Computed values

KAuO2 (Cmcm) by HSE06 hybrid DFT (remark: relaxed again to an a axis 10% longer than its try's) -> bulk modulus calculated with the HSE06 hybrid functional 35 GPa, G_HSE06 17 GPa, Young's modulus calculated with HSE06 43 GPa
CsLiHg2Br6 (P1) by HSE06 hybrid DFT (remark: relaxed again to a volume 12% larger than its try's) -> bulk modulus calculated with the HSE06 hybrid functional 7 GPa, G_HSE06 3 GPa, Young's modulus calculated with HSE06 7 GPa
HgUO₄ (Cmmm) by HSE06 hybrid DFT -> bulk modulus calculated with the HSE06 hybrid functional 56 GPa, G_HSE06 26 GPa, Young's modulus calculated with HSE06 69 GPa